According to DFT (r2SCAN), InZr3S6 in P21/m has a unit cell volume (Z = 2) of 432.8 Å³.
At the PET-OMat-S (machine-learned potential) level, the platinum silicide PtSi in P63/mmc shows a volume of the unit cell of 64.31 Å³ and a number of formula units Z of 2.
According to r2SCAN+D3(BJ)-ATM, ordered ZrTe2Se0.5S0.5 in Pm has a unit cell volume of 218.8 Å³, a number of atoms in the cell of 8 and a volume per atom of 27.35 Å³.
According to N12, KRb2Cu3AsP in R3m has a unit-cell volume (hexagonal axes, Z = 3) of 607.9 Å³.
According to r2SCAN+rVV10, the barium palladium phosphide Ba6PdP in C2/m has a unit cell volume (Z = 2) of 834.1 Å³.
According to DFT (r2SCAN), the cesium lead palladium fluoride CsPbPdF6 in Imma has a conventional cell volume (Z = 4) of 675.0 Å³.
According to r2SCAN+rVV10, NaSiB6 in Cmce has a unit-cell volume of 595.2 Å³ and a number of formula units Z of 8.
At the DFT (PBEsol) level, the zirconium carbide ZrC in P63mc shows a unit cell volume (8 atoms) of 117.0 Å³.
According to DFT (r2SCAN), the cadmium zinc sulfide CdZnS2 in P-4m2 has a unit cell volume of 89.24 Å³ and a number of formula units Z of 1.
At the DFT (r2SCAN) level, Ti6CP2 in C2/m shows a cell volume (18 atoms) of 253.4 Å³ and a volume per atom of 14.08 Å³.
According to DFT (r2SCAN), AlBP2 in Pmn21 has a unit-cell volume of 126.1 Å³ and a number of formula units Z of 2.
At the DFT (r2SCAN) level, Ni6GeB2 in Immm shows a unit cell volume of 347.4 Å³ and a number of formula units Z of 4.
At the DFT-LDA level, AlB2-type ScB2 shows a conventional cell volume of 28.69 Å³, a number of formula units Z of 1 and a volume per atom of 9.565 Å³.
At the r2SCAN+rVV10 level, KLaP2S6 in P21/c shows a conventional cell volume of 960.4 Å³, a number of atoms in the cell of 40 and a volume per atom of 24.01 Å³.
According to MS2, akimotoite (MgSiO3) in R-3 has a volume of the unit cell (hexagonal axes, Z = 6) of 262.6 Å³ and a volume per atom of 8.753 Å³.
According to r2SCAN+SOC, ThSbSe in P4/nmm has a unit-cell volume (Z = 2) of 161.7 Å³ and a volume per atom of 26.94 Å³.
At the DFT (r2SCAN) level, TaWN2 in Imm2 shows a unit cell volume of 167.4 Å³ and a number of formula units Z of 4.
According to CHGNet 0.3.0 (machine-learned potential), 4H-SiC in P63mc has a unit cell volume (8 atoms) of 83.99 Å³.
At the r2SCAN+rVV10 level, RbBi2BrF6 in Cmmm shows a conventional cell volume of 373.0 Å³ and a number of formula units Z of 2.
According to DFT (r2SCAN), Rh2TiGa intermetallic in C2/m has a unit-cell volume (Z = 4) of 225.3 Å³.
According to DFT-LDA, the hafnium tantalum carbide HfTaC2 in P-4m2 has a cell volume V of 57.21 Å³ and a number of formula units Z of 1.
According to r2SCAN+rVV10+SOC, the cesium thallium bromide CsTlBr2 in R-3m has a cell volume (hexagonal axes, 12 atoms) of 491.3 Å³.
According to DFT (r2SCAN), La2Pd2GeAs in P-6m2 has a conventional cell volume (Z = 1) of 137.0 Å³ and a volume per atom of 22.83 Å³.
At the DFT (PBEsol) level, TiTa3C3Si in R3m shows a volume of the unit cell (hexagonal axes) of 290.2 Å³, a number of formula units Z of 3 and a volume per atom of 12.09 Å³.